| Crystal | Symmetry | Theory | Result |
|---|---|---|---|
| BiCuZrS4 | Imma | DFT-r2SCAN | electron effective mass along [010] 0.31 m_e; electron effective mass me* along the a direction 0.41 m_e; me*[001] 0.62 m_e |
| monoclinic Ca2AlGeAs | P2_1/m | DFT-r2SCAN | electron effective mass along [010] 0.15 m_e; effective electron mass at 10° to the ab-plane normal 0.47 m_e; electron effective mass along a direction 10° from [100] 1.3 m_e |
| tetragonal Ag6TaVS8 | P-4m2 | r2SCAN+rVV10 | in-plane (ab) electron effective mass 19 m_e; me*[001] 2.0 m_e |
| ScAlO3 | P21/m | DFT-r2SCAN | electron effective mass along [010] 1.4 m_e; effective electron mass at 3° to the ab-plane normal 5.9 m_e; electron effective mass along a direction 3° from [100] 10 m_e |
| ErI3 | C2/m | r2SCAN+rVV10 | electron effective mass along [010] 0.56 m_e; electron effective mass me* at 10° to [101] 0.70 m_e; electron effective mass me* at 10° to [10−1] 1.5 m_e |
| monoclinic Co(O2)F2 | P2/c | r2SCAN+U+rVV10 | me*[001] 7.7 m_e |
| hexagonal La3AuGeS7 | P6_3 | DFT-r2SCAN | in-plane (ab) electron effective mass 1.4 m_e; me*[001] 0.83 m_e |
| monoclinic Th2CCl3 | C2/m | r2SCAN+rVV10 | electron effective mass at 4° from the normal to the bc plane 2.6 m_e; electron effective mass along [010] 5.2 m_e; electron effective mass me* at 4° from c 8.6 m_e |